Calculated properties

- 4H-Cu: GFN1-xTB (tight binding) unit cell volume 55.95 Å³, number of atoms in the cell 4
- NiO3Sr (space group P63mc, no. 186): r2SCAN+U unit cell volume 119.7 Å³, number of atoms in the cell 10
- Na6ZnSn2 (space group C2/m): PET-OMat-S (machine-learned potential) unit cell volume (Z = 2) 521.5 Å³
- Ca2SbSn (space group Amm2, no. 38): DFT-LDA unit cell volume 223.5 Å³, number of atoms in the cell 8, volume per atom 27.94 Å³
- SrCaSc2O5 (space group P4/mmm): DFT (r2SCAN) unit cell volume (9 atoms) 127.9 Å³
- LiMnO2 (space group P21/m, no. 11): r2SCAN+U+rVV10 unit cell volume (Z = 4) 145.6 Å³
- rock-salt CaTe: PET-MAD-S 1.6 (machine-learned potential) unit cell volume 260.4 Å³, number of formula units Z 4
- Mg2Pd (space group I4/mmm, no. 139): r2SCAN+SOC unit cell volume 106.3 Å³, number of atoms in the cell 6, volume per atom 17.72 Å³
- Li3Pb (space group Fm-3m): DFT (PBE) unit cell volume 303.8 Å³, number of formula units Z 4
- AuClI2K4 (space group P-1, no. 2): hybrid DFT (HSE06) unit cell volume 656.8 Å³, number of atoms in the cell 16
- CNTi2 (space group P3m1, no. 156): DFT (PBEsol) unit cell volume (Z = 3) 115.1 Å³
- AlCV2 MAX phase: OFR2 unit cell volume (Z = 2) 94.08 Å³, volume per atom 11.76 Å³
- Mg3Pd6Ti2Zr (space group Immm, no. 71): EAM (force field) unit cell volume 421.3 Å³, number of atoms in the cell 24
- Nb7O40ReRhTa7 (space group Cm, no. 8): r2SCANh unit cell volume 1984 Å³, number of atoms in the cell 112, volume per atom 17.71 Å³
- Ag3Cu4Rh (space group P2/m, no. 10): DFT (r2SCAN) unit cell volume (8 atoms) 112.3 Å³
- Au2MoNi (space group P4mm, no. 99): DFT-LDA unit cell volume 57.74 Å³, number of formula units Z 1
- Ga8GeSi7O28 (space group P1): DFT (r2SCAN) unit cell volume (44 atoms) 487.1 Å³, volume per atom 11.07 Å³
- Cr3MnW2 (space group Amm2, no. 38): hybrid DFT (HSE06) unit cell volume (12 atoms) 152.4 Å³
- Pb6SiSn3 (space group R3m, no. 160): vdW-DF2 unit cell volume (hexagonal axes) 1303 Å³, number of formula units Z 3
- HO2Ti (space group Pnma, no. 62): r2SCAN+U unit cell volume (Z = 4) 148.8 Å³, volume per atom 9.300 Å³
- IrCoAl2 (space group P4/mmm): SevenNet-0 (machine-learned potential) unit cell volume (Z = 2) 101.1 Å³
- HfNi2Si (space group Pnma, no. 62): DFT (PBEsol) unit cell volume 211.7 Å³, number of formula units Z 4, volume per atom 13.23 Å³
- WMo3 (space group Cmmm): r2SCAN+SOC unit cell volume 125.8 Å³, number of atoms in the cell 8, volume per atom 15.73 Å³
- C4INdSe (space group P-3m1, no. 164): r2SCAN+rVV10 unit cell volume 302.7 Å³, number of atoms in the cell 14
- Sc4Pt3Ga (space group R3m): DFT (r2SCAN) unit cell volume (hexagonal axes, 24 atoms) 429.8 Å³, volume per atom 17.91 Å³
- Ag2NiO2 (space group C2/m, no. 12): r2SCAN+rVV10 unit cell volume 117.6 Å³, number of atoms in the cell 10
- ScTe3 (space group P21/m, no. 11): r2SCAN+rVV10 unit cell volume 239.2 Å³, number of atoms in the cell 8
- AgGaSi (space group F-43m): RPBE unit cell volume 235.7 Å³, number of formula units Z 4
- rock-salt SY: optB88-vdW unit cell volume 167.5 Å³, number of formula units Z 4
- Al5BSb6 (space group P3m1, no. 156): MACE-MPA-0 (machine-learned potential) unit cell volume (Z = 1) 336.4 Å³
- spinel CdS4Y2 (space group Fd-3m, no. 227): DFT (r2SCAN) unit cell volume 1423 Å³, number of formula units Z 8
- Cd2SSe5Zn4 (space group Cm, no. 8): PET-OMat-S (machine-learned potential) unit cell volume 601.0 Å³, number of atoms in the cell 24